{"formula": "tetragonal Sc5MgCo4", "sg": "#123", "xc": "r2SCAN meta-GGA", "unit cell volume [Å³]": 172.3, "number of atoms in the cell": 10}
{"formula": "rhombohedral Ge3Sn3C4", "sg": "#160", "xc": "SevenNet-l3i5 (machine-learned potential)", "remark": "doubtful: it relaxed to a cell whose proportions differ from the given one's by over 8%", "unit cell volume (hexagonal axes, 30 atoms) [Å³]": 483.2}
{"formula": "cubic rubidium fluoride", "sg": "#216", "xc": "DFT-LDA", "unit cell volume [Å³]": 210.8, "number of atoms in the cell": 8}
{"formula": "monoclinic AgFeI4", "sg": "#5", "xc": "PET-OMat-S (machine-learned potential)", "unit cell volume (Z = 2) [Å³]": 520.2, "volume per atom [Å³]": 43.35}
{"formula": "trigonal Pb2Zn2S3Se", "sg": "#156", "xc": "MACE-MPA-0 (machine-learned potential)", "unit cell volume [Å³]": 223.8, "number of formula units Z": 1, "volume per atom [Å³]": 27.97}
{"formula": "orthorhombic TaNbN2", "sg": "#51", "xc": "r2SCAN meta-GGA", "unit cell volume (8 atoms) [Å³]": 85.18, "volume per atom [Å³]": 10.65}
{"formula": "orthorhombic Sc8SeS5", "sg": "#71", "xc": "MACE-MPA-0 (machine-learned potential)", "unit cell volume [Å³]": 543.8, "number of formula units Z": 2}
{"formula": "Mo3Ni2", "sg": "C2/m", "xc": "DFT (PBEsol)", "unit cell volume (10 atoms) [Å³]": 132.6}
{"formula": "orthorhombic Sc4Bi3Te", "sg": "#65", "xc": "MS1", "unit cell volume [Å³]": 427.0, "number of atoms in the cell": 16, "volume per atom [Å³]": 26.68}
{"formula": "monoclinic V4Rh", "sg": "#12", "xc": "MACE-MPA-0 (machine-learned potential)", "unit cell volume (Z = 2) [Å³]": 136.4}
{"formula": "orthorhombic GaAl2BAs4", "sg": "#44", "xc": "DFT (PBEsol)", "unit cell volume (16 atoms) [Å³]": 325.8}
{"formula": "CaYIr4", "sg": "F-43m", "xc": "r2SCAN+SOC", "unit cell volume [Å³]": 427.5, "number of atoms in the cell": 24}
{"formula": "triclinic K4CoMo3O12", "sg": "#2", "xc": "r2SCAN+U", "unit cell volume [Å³]": 701.2, "number of atoms in the cell": 40, "volume per atom [Å³]": 17.53}
{"formula": "hexagonal ThPtSi", "sg": "#186", "xc": "r2SCAN meta-GGA", "unit cell volume (6 atoms) [Å³]": 127.9}
{"formula": "triclinic BaCu2GeSeS3", "sg": "#1", "xc": "r2SCAN meta-GGA", "unit cell volume [Å³]": 190.4, "number of formula units Z": 1}
{"formula": "tetragonal Ta2Pb", "sg": "#129", "xc": "r2SCAN meta-GGA", "unit cell volume (Z = 2) [Å³]": 135.2}
{"formula": "orthorhombic Cu2Au6In", "sg": "#71", "xc": "DFT (PBEsol)", "unit cell volume (18 atoms) [Å³]": 292.8}
{"formula": "orthorhombic CaTi2SnO6", "sg": "#31", "xc": "DFT (PBEsol)", "unit cell volume [Å³]": 234.2, "number of atoms in the cell": 20}
{"formula": "monoclinic In4AlGaN6", "sg": "#8", "xc": "DFT (PBE)", "unit cell volume [Å³]": 342.6, "number of atoms in the cell": 24}
{"formula": "trigonal Ba2In3GaO8", "sg": "#143", "xc": "SG4", "unit cell volume (14 atoms) [Å³]": 255.0}
{"formula": "trigonal CeHgI6", "sg": "#162", "xc": "r2SCAN+rVV10", "unit cell volume (Z = 1) [Å³]": 329.1, "volume per atom [Å³]": 41.14}
{"formula": "HoMg3Au4", "sg": "Im-3m", "xc": "vdW-DF3-opt2", "unit cell volume [Å³]": 305.0, "number of atoms in the cell": 16}
{"formula": "tetragonal FeSi5", "sg": "#140", "xc": "DFT (PBEsol)", "unit cell volume [Å³]": 310.1, "number of formula units Z": 4, "volume per atom [Å³]": 12.92}
{"formula": "GeSn3O8", "sg": "Cmmm", "xc": "rigid-ion Morse (force field)", "unit cell volume (24 atoms) [Å³]": 270.7, "volume per atom [Å³]": 11.28}
{"formula": "NaYCr2O8", "sg": "I-4m2", "xc": "r2SCAN meta-GGA", "unit cell volume [Å³]": 315.8, "number of atoms in the cell": 24}
{"formula": "tetragonal BScN2", "sg": "#115", "xc": "SCAN", "unit cell volume (Z = 1) [Å³]": 38.79}
{"formula": "InGa2AlP4", "sg": "C2", "xc": "DFT (PBEsol)", "unit cell volume [Å³]": 683.7, "number of formula units Z": 4}
{"formula": "monoclinic CSiO4", "sg": "#5", "xc": "DFT (PBE)", "unit cell volume (Z = 4) [Å³]": 264.1}
{"formula": "tetragonal ZrRuZn5", "sg": "#123", "xc": "DFT (PBEsol)", "unit cell volume (Z = 1) [Å³]": 114.5}
{"formula": "ScIr5As", "sg": "P4/mmm", "xc": "r2SCAN meta-GGA", "unit cell volume [Å³]": 107.9, "number of formula units Z": 1}
{"formula": "LiBa2Sr2B3N6", "sg": "Fmmm", "xc": "HSE06 hybrid DFT", "unit cell volume (Z = 4) [Å³]": 889.7}
{"formula": "cubic chromic iodide", "sg": "#221", "xc": "r2SCAN meta-GGA", "unit cell volume [Å³]": 139.6, "number of atoms in the cell": 4, "volume per atom [Å³]": 34.90}